Simulation summary

* Zn4Se2STe in #121: vdW-DF3-opt1 hole mass (harmonic mean over directions) 0.245 m_e, energy of mixing from Zn4Se3Te and Zn4S3Te in the I-42m structure -2.606 meV/atom
* KCuI2 in I-42d: mBJ hole mass (harmonic mean over directions) 1.836 m_e
* KRbCd2Ir2Cl12 in #5: PBEsol (remark: doubtful) hole mass (harmonic mean over directions) 2.753 m_e
* Na2CdThTe4 in #10: r2SCAN (remark: doubtful) hole mass (harmonic mean over directions) 0.680 m_e
* HfSnGe2O8 in Cmmm: r²SCAN+SOC hole mass (harmonic mean over directions) 1.564 m_e
* wurtzite CdTe in P63mc, -1.6% biaxial strain in the (10-10) plane: GLLB-SC hole mass (harmonic mean over directions) 0.251 m_e; vs experimental value: unstrained CdTe (F-43m): hole mass 0.72 m_e
* chlorine azide in #36, at 4 GPa: LDA hole mass (harmonic mean over directions) 3.637 m_e
* CsGeTaS5 in P-1: r2SCAN hole mass (harmonic mean over directions) 1.119 m_e
* ZnGeS2 in P3m1: vdW-DF3-opt1 hole mass (harmonic mean over directions) 0.723 m_e
* Sn4Hg2S3Te3 in #6, at 1 GPa: r2SCAN hole mass (harmonic mean over directions) 0.389 m_e
* Sb4SSe3Te2 in #160, -2% biaxial strain in the (0001) plane: TASK hole mass (harmonic mean over directions) 1.033 m_e
* Na4ZnAs2 in #166: vdW-DF-cx hole mass (harmonic mean over directions) 0.714 m_e
* Cu2HgSiSeS3 in #8: GAM (remark: doubtful) hole mass (harmonic mean over directions) 0.853 m_e
* RbKAuSb in #11: r²SCAN+D4 (remark: doubtful) hole mass (harmonic mean over directions) 1.635 m_e
* NaRbK2OI2 in I4mm: SCAN+rVV10 (remark: doubtful) hole mass (harmonic mean over directions) 1.669 m_e
* Co4P4SeS3 in #146: PBEsol+U hole mass (harmonic mean over directions) 0.339 m_e, shear modulus (Hill average) 130.4 GPa, Young's modulus (Hill average) 308.4 GPa, highest zone-centre vibration of the computed cell 471.1 cm⁻¹, energy of mixing from CoPS and CoPSe in the P213 structure 11.32 meV/atom, Poisson's ratio (Hill average) 0.183
* LiSrBi in #129: r2SCAN hole mass (harmonic mean over directions) 0.212 m_e
* magnesium scandium selenide in #166: r²SCAN+rVV10 hole mass (harmonic mean over directions) 1.154 m_e
* PbCdS2 in #122: PBEsol hole mass (harmonic mean over directions) 1.594 m_e
* C4H6N2O4 in #2, at 2 GPa: r²SCAN+D3(BJ) (remark: doubtful) hole mass (harmonic mean over directions) 3.072 m_e
* Ga2AlPS3 in #8: PBEsol (remark: doubtful) hole mass (harmonic mean over directions) 0.792 m_e
* HgSc4As4Se in R3m: BLYP (remark: doubtful) hole mass (harmonic mean over directions) 2.616 m_e
* SeO2 in Pmc21, -1% biaxial strain in the (010) plane: r²SCAN+D3(BJ) hole mass (harmonic mean over directions) 2.404 m_e, median energy of the optical transitions 7.259 eV, energy relative to the unstrained cell 1.011 meV/atom, mean in-plane stress, positive in tension -0.853 GPa
* C4H3Cl2NS in #14, at 3 GPa: rVV10 hole mass (harmonic mean over directions) 1.874 m_e